r2SCAN+rVV10 run on SnCdCu2Te3S (space group Cm) finished: unit cell volume = 436.8 Å³, number of atoms in the cell = 16
r²SCAN run on TiRh4Ga3 (space group P4/mmm) finished: unit cell volume (Z = 1) = 110.2 Å³
r²SCAN run on CdB2GeO6 (space group R-3) finished: unit cell volume (hexagonal axes) = 290.8 Å³, number of atoms in the cell = 30
r²SCAN run on Sr3SnOS4 (space group Cm) finished: unit cell volume (72 atoms) = 1809 Å³